Simulation summary

We ran DFT-HSE06 on the Ba2InLaTe5(010) surface in Cmc21 (LaTe-terminated, with Te beneath, from the bulk band edges) and found that its surface electron affinity is 3.81 eV. When CB electrons in P2S6Ti in Fdd2 is calculated with HSE06+SOC, the Seebeck coefficient at 900 K (doping 1e+18 per cm³) is -782 μV/K, the Seebeck coefficient at 900 K (doping 1e+19 per cm³) is -584 μV/K, the Seebeck coefficient at 900 K (doping 1e+20 per cm³) is -385 μV/K and the Seebeck coefficient at 900 K (doping 1e+21 per cm³) is -185 μV/K.